Simulation summary

Task: estimate the HSE06 result for Lu₄N₃ (space group I4/mmm, #139).
Answer: volume of the conventional unit cell 216.9 Å³ and number of atoms in the cell 14

Q: What does r2SCAN give for Co₅LaSi₃ (space group Cmcm, #63)?
A: The unit cell volume is 505.8 Å³ and the number of atoms in the cell is 36.

Task: estimate the r²SCAN+rVV10 result for AgBHg₂S₄ (space group I4̄, #82).
Answer: cell volume 328.5 Å³ and number of formula units Z 2

Q: What does WC give for Ag₃Sn₄ (space group R3̄m, #166)?
A: The unit cell volume (hexagonal axes, Z = 3) is 499.3 Å³ and the volume per atom is 23.78 Å³.

Task: estimate the r2SCAN result for Si₁₀Ta₂W₃ (space group C2/m, #12).
Answer: unit-cell volume (Z = 2) 414.9 Å³

Task: estimate the MACE-MPA-0 (machine-learned potential) result for SrBaNb2O6 (space group P4/mmm).
Answer: unit cell volume (10 atoms) 139.2 Å³ and volume per atom 13.92 Å³

Task: estimate the PBEsol result for TaVCN (space group R3m).
Answer: volume of the unit cell (hexagonal axes, Z = 3) 118.0 Å³

Q: What does revTPSS give for BeLiP (space group P6₃/mmc, #194)?
A: The cell volume V (6 atoms) is 83.47 Å³ and the volume per atom is 13.91 Å³.

Q: What does r²SCAN+rVV10 give for Ba₂LaS₄Y (space group P2/m, #10)?
A: The cell volume (8 atoms) is 215.8 Å³.

Task: estimate the PBEsol result for Ge3Sn3Se5Te (space group C2/m).
Answer: cell volume (24 atoms) 594.1 Å³

Q: What does MACE-MPA-0 (machine-learned potential) give for PtRu₃ (space group Imm2, #44)?
A: The volume of the conventional unit cell (Z = 2) is 113.3 Å³.

Task: estimate the r2SCAN result for InO₆Sc₃ (space group Cm, #8).
Answer: cell volume (20 atoms) 248.6 Å³ and volume per atom 12.43 Å³

Q: What does r²SCANh give for Bi₂O₇Ti₂ (space group Cc, #9)?
A: The cell volume V (88 atoms) is 1134 Å³.

Task: estimate the r²SCAN+D3(BJ) result for C₆H₁₀ClNO₂ (space group P1̄, #2).
Answer: unit cell volume (Z = 2) 363.0 Å³

Q: What does PET-OMat-S (machine-learned potential) give for MgMoN₂ (space group P6₃/mmc, #194)?
A: The unit-cell volume (8 atoms) is 78.42 Å³.

Task: estimate the PET-MAD-S 1.6 (machine-learned potential) result for AlGaN₂ (space group Cm, #8).
Answer: cell volume 261.5 Å³, number of atoms in the cell 24 and volume per atom 10.90 Å³